compound & space group & theory & result \\
\hline
TaRu3In2 & P4/mmm & HISS & volume of the conventional unit cell (Z = 1) 95.15 Å³ \\
Al3Ga2NP4 & P1 & GFN1-xTB (tight binding) & volume of the unit cell (10 atoms) 196.4 Å³ \\
BiCdIn3 & No. 11 & BEEF-vdW & conventional cell volume (10 atoms) 293.8 Å³ \\
Cu3S2Se & No. 115 & r²SCAN & unit-cell volume (Z = 2) 217.6 Å³ \\
AsIn2P & No. 115 & PET-OMAD-S (machine-learned potential) & unit cell volume (4 atoms) 107.1 Å³ \\
AgAsLi2S3Se & No. 8 & HSE & unit-cell volume 347.5 Å³; number of atoms in the cell 16 \\
F2Ti & No. 225 & HSE & cell volume 137.3 Å³; number of atoms in the cell 12 \\
ReS5Se3Ti3 & No. 156 & PBE+D3(BJ) & unit cell volume (Z = 1) 228.8 Å³ \\
trirutile-type MgO6Ta2 & - & GGA-PBEsol & unit cell volume (18 atoms) 205.3 Å³ \\
NiPt2W & No. 139 & r²SCAN & unit cell volume (8 atoms) 112.4 Å³ \\
AlAu2BSe4 & No. 82 & PBE0 & cell volume (Z = 2) 342.7 Å³ \\
Nb2Sn & I4/mmm & LDA & cell volume V 109.1 Å³; number of atoms in the cell 6 \\